First-principles data

Formula; Space group; Theory; Result
Nb₂PtSi₂; Immm, #71; DFT-PBEsol; "volume of the conventional unit cell 150.9 Å³; number of formula units Z 2; volume per atom 15.09 Å³"
ZnCoMn₂O₄; P-42m, #111; r2SCAN+U; "unit cell volume (Z = 1) 100.2 Å³; volume per atom 12.53 Å³"
Ba₂SnTiO₆; P4/mmm, #123; MACE-MPA-0 (machine-learned potential); "unit cell volume 138.4 Å³; number of formula units Z 1"
Nb₂Co₂GaSb; I-42d, #122; DFT (r2SCAN); "volume of the unit cell 391.9 Å³; number of formula units Z 4"
Ir₄P₄Te₃S; R3, #146; r2SCAN+D3(BJ)-ATM; "conventional cell volume (hexagonal axes) 636.1 Å³; number of formula units Z 3"
Zr₂TiN; P6₃/mmc, #194; DFT (r2SCAN); "unit cell volume 134.4 Å³; number of formula units Z 2"
SnS (tin(II) sulfide); P4₁2₁2, #92; r2SCAN+rVV10; volume of the unit cell (Z = 8) 386.4 Å³
Lu₅Co₃; P4/ncc, #130; DFT (r2SCAN); conventional cell volume (32 atoms) 656.3 Å³
Mo₂CoPt; I4/mmm, #139; EAM (force field); "unit cell volume 117.3 Å³; number of formula units Z 2"
Mn₆CoRu; Cmmm, #65; DFT (r2SCAN); "cell volume V 215.5 Å³; number of formula units Z 2"
Sc₂MnPd₅; Pbam, #55; DFT (r2SCAN); "cell volume 253.9 Å³; number of formula units Z 2; volume per atom 15.87 Å³"
RbKPtC₂; P3m1, #156; DFT-PBEsol; "conventional cell volume (Z = 1) 122.3 Å³; volume per atom 24.47 Å³"
Ag₂TeSe₂S; Cc, #9; r2SCAN+rVV10; unit cell volume (24 atoms) 551.0 Å³
MgTi₂Au; Pmmm, #47; DFT (r2SCAN); "conventional cell volume (32 atoms) 551.0 Å³; volume per atom 17.22 Å³"
Sc₃Li₄; I4/mmm, #139; DFT-PBEsol; cell volume V (14 atoms) 288.9 Å³
FePO4; I-4; r2SCAN+U; "unit cell volume 199.2 Å³; number of atoms in the cell 12; volume per atom 16.60 Å³"
La₁₈Ir₃CoNi₂; P-1, #2; MACE-MPA-0 (machine-learned potential); conventional cell volume (24 atoms) 818.0 Å³
MgY₂Cu; P4mm, #99; N12; "unit cell volume (4 atoms) 94.92 Å³; volume per atom 23.73 Å³"
alpha-quartz GeO2; P3121; rigid-ion Morse (force field); unit-cell volume (Z = 3) 149.6 Å³
NaLi₄; I4/mmm, #139; DFT (r2SCAN); "conventional cell volume 242.6 Å³; number of formula units Z 2; volume per atom 24.26 Å³"
Co₇Ni; Immm, #71; EAM (force field); volume of the unit cell (Z = 2) 178.2 Å³
PbZn₄Te₅; I4/mmm, #139; DFT (r2SCAN); unit cell volume (Z = 2) 520.9 Å³
InGa2Al2P5; I-4m2; hybrid DFT (HSE06); unit cell volume (20 atoms) 428.9 Å³
TiTaNb₂; P4mm, #99; AM05; "volume of the conventional unit cell 69.29 Å³; number of formula units Z 1"